DFT results

r2SCAN meta-GGA predicts that Mg₂Cu₆As₅ (I4/mmm) has a principal component of the electric field gradient at the magnesium site of 0.40 ×10²¹ V/m², a ηQ(Mg) of 0.00, a Mg quadrupolar coupling constant CQ (absolute value) of 1.92 MHz and a highest ν_NQR(Mg) of 0.575 MHz.

r2SCAN+rVV10 with HSE06 band edges predicts that the Sb_Sn defect in BaSnS₃ (Pnma) (in the growth that favours it most) has a defect formation energy E^f for a mid-gap Fermi level of 0.28 eV.

r2SCAN meta-GGA gives Mg6Au5Ge (Cmmm) a Fermi-level DOS including spin-orbit effects of 0.29 per eV per atom.

HSE12s predicts that gallium orthoarsenate (110) (C222₁) (10.0 Å film) has a surface electron affinity χ of 4.34 eV.